1. V2NbCo3 (P4/mmm): HSE06 hybrid DFT (remark: doubtful: it relaxed to a cell whose proportions differ from the given one's by over 8%) cell volume 79.06 Å³, number of formula units Z 1, volume per atom 13.18 Å³
2. monoclinic lithium trivanadate (P2₁/m, monoclinic): r2SCAN meta-GGA cell volume (24 atoms) 298.3 Å³, volume per atom 12.43 Å³
3. Ti₂SiC MAX phase: r2SCAN meta-GGA cell volume 102.9 Å³, number of formula units Z 2
4. tetragonal SrZrPt₂ (P4/mmm, tetragonal): MS0 cell volume 86.60 Å³, number of atoms in the cell 4
5. cubic ZnCu₂ (Fd3̄m, cubic): PET-OMat-S (machine-learned potential) cell volume 319.9 Å³, number of atoms in the cell 24, volume per atom 13.33 Å³
6. trigonal SnHgS₂ (P3̄m1, trigonal): WC cell volume (Z = 1) 99.57 Å³
7. double perovskite Sr₂ScSbO₆ (P2₁/c, monoclinic): r2SCAN meta-GGA cell volume (20 atoms) 260.6 Å³
8. La3Ni3Cu (Cmcm): r2SCAN meta-GGA cell volume (28 atoms) 572.0 Å³